First-principles data

Rb3KBr4 in Pm-3m by r²SCAN+rVV10 -> electron effective mass 0.39 m_0